Simulation summary

Formula, Symmetry, Theory, Net magnetic moment [μB/atom]
Na2(NH3)H2, Cm, r2SCAN+rVV10, 0.00